Simulation summary

[a study of an altermagnet's splitting in HSE06 (with r²SCAN's k-mesh correction)] BaMn2SbP in I4mm (remark: from a coarse k-mesh): mean AM spin splitting at the HSE06 level = 0.129 eV
[r²SCAN] La2Ni3OsSi4 in P-4m2: reflectance at a wavelength of 450 nm = 47 %, reflectance at a wavelength of 550 nm = 49 %, reflectance at a wavelength of 633 nm = 49 %, reflectance at a wavelength of 650 nm = 49 %
[r²SCAN] PtSi3 in P-3m1: formation energy per atom = -0.33 eV/atom
[r²SCAN+rVV10] CaAgSbTe3 in P21/m, self-trapped electron polaron (remark: no self-trapped carrier was found): trapping energy = 0.00 eV